Cu3NbSe3S in R3m by r²SCAN → cell volume (hexagonal axes) 531.8 Å³, number of atoms in the cell 24, volume per atom 22.16 Å³
ZnHgSTe in Cm by HSE06 → unit cell volume (16 atoms) 435.4 Å³
ordered V3As0.75P0.25 in Fm-3 by r²SCAN → cell volume V (64 atoms) 822.2 Å³, volume per atom 12.85 Å³
Ti2WZr in Fm-3m by PBEsol → cell volume V 272.6 Å³, number of formula units Z 4
TiSnSr2O6 in P4/mmm by MACE-MPA-0 (machine-learned potential) → cell volume V (Z = 1) 130.4 Å³
V7Ge in Im-3m by r2SCAN+rVV10 → volume of the conventional unit cell (Z = 2) 210.2 Å³
zinc telluride in P63mc by PBEsol → volume of the conventional unit cell (Z = 4) 223.9 Å³
W2MoSi6 in C222 by SevenNet-0 (machine-learned potential) → volume of the unit cell (Z = 2) 245.1 Å³